First-principles data

Calculations on GeSi2 (Imma, #74) with revTPSS yield a unit-cell volume of 252.3 Å³, a number of atoms in the cell of 12 and a volume per atom of 21.02 Å³. Calculations on Rb3LiMn2Br8 (P-3m1, #164) with r²SCAN+U+rVV10 yield a cell volume of 467.2 Å³ and a number of atoms in the cell of 14.